* ScMg14Zr (P4/mmm, No. 123): DFT-r2SCAN hyperbolic bandwidth 0.00 eV, mean imaginary dielectric constant ε₂ due to interband transitions at wavelengths of 800 to 2500 nm 58
* Mg8Zn2Sn (C2/m, No. 12): DFT-r2SCAN hyperbolic bandwidth 0.00 eV, mean imaginary dielectric constant ε₂ due to interband transitions at wavelengths of 800 to 2500 nm 56
* CaRu2Ga3 (Cmcm, No. 63): DFT-r2SCAN hyperbolic bandwidth 0.00 eV, mean imaginary dielectric constant ε₂ due to interband transitions at wavelengths of 800 to 2500 nm 35
* GaSnBi2 (P4/mmm): r2SCAN+rVV10 hyperbolic bandwidth 0.00 eV, mean imaginary dielectric constant ε₂ due to interband transitions at wavelengths of 800 to 2500 nm 61
* V6CrFe2 (P-3m1, No. 164): DFT-r2SCAN hyperbolic bandwidth 0.00 eV, mean imaginary dielectric constant ε₂ due to interband transitions at wavelengths of 800 to 2500 nm 59
* ScMgZn10 (Pmmm, No. 47): DFT-r2SCAN hyperbolic bandwidth 0.00 eV, mean imaginary dielectric constant ε₂ due to interband transitions at wavelengths of 800 to 2500 nm 46
* MgAg6Zn12 (R-3m, No. 166): DFT-r2SCAN hyperbolic bandwidth 0.00 eV, mean imaginary dielectric constant ε₂ due to interband transitions at wavelengths of 800 to 2500 nm 43
* ScPt2Cu (P4/mmm, No. 123): DFT-r2SCAN hyperbolic bandwidth 0.00 eV, mean imaginary dielectric constant ε₂ due to interband transitions at wavelengths of 800 to 2500 nm 21
* Sc3ZrRu2 (P4/mmm): DFT-r2SCAN hyperbolic bandwidth 0.00 eV, mean imaginary dielectric constant ε₂ due to interband transitions at wavelengths of 800 to 2500 nm 32
* Ca2Mg3In2 (C2/m): DFT-r2SCAN hyperbolic bandwidth 0.00 eV, mean imaginary dielectric constant ε₂ due to interband transitions at wavelengths of 800 to 2500 nm 37
* LaMgPt2 (R-3m, No. 166): DFT-r2SCAN hyperbolic bandwidth 0.00 eV, mean imaginary dielectric constant ε₂ due to interband transitions at wavelengths of 800 to 2500 nm 30
* TaNbS4 (P-6m2, No. 187): r2SCAN+rVV10 hyperbolic bandwidth 0.20 eV, mean imaginary dielectric constant ε₂ due to interband transitions at wavelengths of 800 to 2500 nm 1.6